Simulation summary

## Ba-Zn-In compound BaZnIn (space group P$\bar{6}$m2, No. 187)
MS-PBEl results
remark: doubtful: it includes the strain energy of another functional's geometry
ΔH$_{f}$: -0.33 eV atom⁻¹